Simulation summary

Task: estimate the r2SCAN+rVV10 result for SnSbTe2Cl (R3m).
Answer: conventional cell volume (hexagonal axes, 15 atoms) 476.4 Å³

Task: estimate the r2SCANh result for Cr5 Ge3 (I4/mcm).
Answer: conventional cell volume (Z = 4) 493.4 Å³ and volume per atom 15.42 Å³